Calculated properties

Compound, Symmetry, System, Functional, Result
cubic TiC, -, at 600 K, r²SCAN, median free path (heat carriers) 23 nm; median speed (heat carriers) 5.0 km/s; median lifetime (heat carriers) 4.4 ps
Ca2Ni4GaP3, P-4m2, -, r²SCAN, shear modulus 58.9 GPa; Young's modulus 153 GPa; Poisson ratio 0.30; density 5.45 g/cm³; hydrostatic bulk modulus 125 GPa; universal anisotropy index 0.35